## K₃Rb₂Br₅ (C2/m)
r²SCAN+rVV10 results
unit cell volume: 751.4 Å³
number of formula units Z: 2
volume per atom: 37.57 Å³

## AlIn₂Zr (I-4m2)
LAK results
cell volume V: 173.7 Å³
number of atoms in the cell: 8

## ZnCuZr₄ (P4/mmm)
MACE-MPA-0 (machine-learned potential) results
cell volume V (Z = 1): 119.8 Å³

## Ni₂La₂Si (Immm)
r²SCAN results
unit-cell volume: 200.0 Å³
number of formula units Z: 2

## RbAlO2 (Fd-3m)
GGA-PBE results
unit cell volume (Z = 8): 534.3 Å³

## AlZnPdIr (P4mm)
r²SCAN results
cell volume V: 54.80 Å³
number of atoms in the cell: 4
volume per atom: 13.70 Å³

## SnHgAg₂S₂Se₂ (Amm2)
GGA-PBEsol results
volume of the conventional unit cell: 818.3 Å³
number of atoms in the cell: 32
volume per atom: 25.57 Å³

## InScN₂ (C2/m)
GGA-PBE results
unit cell volume: 197.0 Å³
number of formula units Z: 4

## MgSmBa₂N₃ (Pc)
r²SCAN results
volume of the unit cell (14 atoms): 278.7 Å³

## Ni₄CsAs₇ (R-3)
r²SCAN results
conventional cell volume (hexagonal axes, 108 atoms): 2809 Å³

## PbAlRe (I4mm)
HSE results
volume of the unit cell: 103.7 Å³
number of atoms in the cell: 6
volume per atom: 17.29 Å³

## SnTi₂PbSe₆ (P4/mmm)
GGA-PBE results
conventional cell volume: 250.1 Å³
number of formula units Z: 1
volume per atom: 25.01 Å³

## Mg₂Sb (C2/m)
r²SCAN results
conventional cell volume: 286.6 Å³
number of atoms in the cell: 12
volume per atom: 23.88 Å³

## Fe₃P (I-4)
r²SCAN results
unit cell volume: 363.5 Å³
number of formula units Z: 8

## Ag2Pd3Sn2 (R3m)
OFR2 results
cell volume (hexagonal axes): 376.9 Å³
number of atoms in the cell: 21
volume per atom: 17.95 Å³

## Zn₂SrO₃ (Cmc2₁)
HSE results
volume of the unit cell: 342.7 Å³
number of formula units Z: 4
volume per atom: 14.28 Å³

## CaSr₂SbBrCl₂ (P4/mmm)
PET-OMAD-S (machine-learned potential) results
unit-cell volume (7 atoms): 234.5 Å³

## Bi₂AgNi (P-3m1)
LDA results
volume of the conventional unit cell (Z = 1): 86.16 Å³
volume per atom: 21.54 Å³

## IrTiGaO₅ (Cc)
r²SCAN+U results
unit cell volume: 337.3 Å³
number of formula units Z: 4

## InHf₃N (Cmcm)
PET-OMAD-S (machine-learned potential) results
unit cell volume: 347.1 Å³
number of formula units Z: 4

## Ag₂Au₇Cu (C2)
PET-OMat-S (machine-learned potential) results
unit-cell volume (20 atoms): 346.9 Å³
volume per atom: 17.34 Å³

## zinc-blende HgS
r²SCAN results
cell volume (Z = 4): 209.4 Å³

## Cu₁₅O₁₆ (P-1)
r²SCAN+U+rVV10 results
unit cell volume: 310.6 Å³
number of formula units Z: 1

## CdZn₃Mg₆ (Cm)
GGA-PBEsol results
remark: doubtful: it relaxed to a cell whose proportions differ from the given one's by over 8%
unit cell volume: 395.6 Å³
number of formula units Z: 2

## InMn₈ (I4/mmm)
GGA-PBEsol results
unit cell volume (18 atoms): 205.8 Å³

## AlInAsP (Pmmn)
GGA-PBEsol results
volume of the conventional unit cell (8 atoms): 155.0 Å³
volume per atom: 19.38 Å³

## C₄H₄O₂ (P2₁)
r²SCAN+D3(BJ) results
cell volume V (20 atoms): 195.1 Å³
volume per atom: 9.757 Å³

## NiPdSr₂As₄ (Amm2)
SevenNet-l3i5 (machine-learned potential) results
volume of the unit cell (16 atoms): 340.7 Å³

## B2 CoAl (Pm-3m)
optB86b-vdW results
cell volume: 22.82 Å³
number of atoms in the cell: 2

## Mo₂SiGe₃ (Cm)
GGA-PBEsol results
volume of the conventional unit cell (12 atoms): 173.2 Å³

## K2Ta2WO9 (P3m1)
r²SCAN results
volume of the unit cell (14 atoms): 183.3 Å³

## HfGeS₃ (Pnma)
r²SCAN results
conventional cell volume: 484.2 Å³
number of atoms in the cell: 20
volume per atom: 24.21 Å³